DFT results

| Formula | Space group | Method | Bare intraband plasma frequency ħω_p [eV] | Lowest principal unscreened plasma frequency [eV] | Lowest volume plasmon energy E_p [eV] | Absorptance averaged over the solar spectrum in the opaque limit [%] | Visible light transmission (VLT) through a 10 nm film [%] | Hyperbolic spectral bandwidth Δ(ħω) [eV] |
|---|---|---|---|---|---|---|---|---|
| Fe3N | C222_1 | DFT (r2SCAN) | 2.42 | 2.25 | 12.72 | 44 | 21 | 0.00 |